First-principles data

2D heterostructure SnSe/Bi$_{2}$Te$_{2}$Se by r2SCAN+rVV10 (remark: unreliable, as it has next to no gap) → interlayer adhesion energy 18.9 meV Å⁻², d$_{int}$ 3.36 Å, dipole-induced potential step at the interface -0.0636 eV